orthorhombic Sr2CdBi2 (Cmc21, #36) by r²SCAN+rVV10 => unit cell volume 697.0 Å³, number of atoms in the cell 20
triclinic Mg8V5O16 (P-1, #2) by r²SCAN+U => unit cell volume (29 atoms) 296.7 Å³